{"compound": "La2VZnN", "space_group": "P4/mmm", "method": "r2SCAN meta-GGA", "states at the Fermi level per eV per atom of its element (La 5d)": 0.72, "states at the Fermi level per eV per atom of its element (La 4f)": 0.079, "states at the Fermi level per eV per atom of its element (V 3d)": 0.39, "states at the Fermi level per eV per atom of its element (Zn 3d)": 0.015, "states at the Fermi level per eV per atom of its element (N 2p)": 0.029}
{"compound": "Ca3 Ga2 Pd7", "space_group": "R-3m", "method": "r2SCAN meta-GGA", "states at the Fermi level per eV per atom of its element (Ca 3d)": 0.23, "states at the Fermi level per eV per atom of its element (Pd 4d)": 0.16, "states at the Fermi level per eV per atom of its element (Ga 4s)": 0.053, "states at the Fermi level per eV per atom of its element (Ga 4p)": 0.47}
{"compound": "Ca3 Sn12 Y1", "space_group": "P4/mmm", "method": "r2SCAN meta-GGA", "states at the Fermi level per eV per atom of its element (Ca 3d)": 0.24, "states at the Fermi level per eV per atom of its element (Y 4d)": 0.47, "states at the Fermi level per eV per atom of its element (Sn 5s)": 0.050, "states at the Fermi level per eV per atom of its element (Sn 5p)": 0.32}
{"compound": "Ga1 Mg12 Zn6", "space_group": "R-3", "method": "r2SCAN meta-GGA", "states at the Fermi level per eV per atom of its element (Zn 3d)": 0.006, "states at the Fermi level per eV per atom of its element (Ga 4s)": 0.050, "states at the Fermi level per eV per atom of its element (Ga 4p)": 0.53}
{"compound": "Al1 Ir5 Zr2", "space_group": "Pbam", "method": "r2SCAN meta-GGA", "states at the Fermi level per eV per atom of its element (Zr 4d)": 0.14, "states at the Fermi level per eV per atom of its element (Ir 5d)": 0.63, "states at the Fermi level per eV per atom of its element (Al 3p)": 0.14}
{"compound": "Co1 Cu1 Zr4", "space_group": "P4/mcc", "method": "r2SCAN meta-GGA", "states at the Fermi level per eV per atom of its element (Zr 4d)": 0.99, "states at the Fermi level per eV per atom of its element (Co 3d)": 0.69, "states at the Fermi level per eV per atom of its element (Cu 3d)": 0.094}
{"compound": "C3 N4 Zr8", "space_group": "C2/m", "method": "r2SCAN meta-GGA", "states at the Fermi level per eV per atom of its element (Zr 4d)": 0.25, "states at the Fermi level per eV per atom of its element (C 2p)": 0.10, "states at the Fermi level per eV per atom of its element (N 2p)": 0.055}
{"compound": "NiZnSb2", "space_group": "P-3m1", "method": "r2SCAN meta-GGA", "states at the Fermi level per eV per atom of its element (Ni 3d)": 0.48, "states at the Fermi level per eV per atom of its element (Zn 3d)": 0.008, "states at the Fermi level per eV per atom of its element (Sb 5s)": 0.055, "states at the Fermi level per eV per atom of its element (Sb 5p)": 0.36}
{"compound": "Bi3Te2S", "space_group": "P-3m1", "method": "r2SCAN+rVV10", "states at the Fermi level per eV per atom of its element (Bi 6s)": 0.002, "states at the Fermi level per eV per atom of its element (Bi 6p)": 0.037, "states at the Fermi level per eV per atom of its element (Te 5s)": 0.006, "states at the Fermi level per eV per atom of its element (Te 5p)": 0.007, "states at the Fermi level per eV per atom of its element (S 3p)": 0.003}
{"compound": "Au4In2SnBi", "space_group": "Fmmm", "method": "r2SCAN meta-GGA", "states at the Fermi level per eV per atom of its element (Bi 6p)": 0.63}
{"compound": "VPd6Sn", "space_group": "P4/mmm", "method": "r2SCAN meta-GGA", "states at the Fermi level per eV per atom of its element (V 3d)": 1.18, "states at the Fermi level per eV per atom of its element (Pd 4d)": 0.20, "states at the Fermi level per eV per atom of its element (Sn 5s)": 0.041, "states at the Fermi level per eV per atom of its element (Sn 5p)": 0.33}
{"compound": "HfNb5C4", "space_group": "C2/m", "method": "r2SCAN meta-GGA", "states at the Fermi level per eV per atom of its element (Hf 5d)": 0.20, "states at the Fermi level per eV per atom of its element (Nb 4d)": 0.60, "states at the Fermi level per eV per atom of its element (C 2p)": 0.082}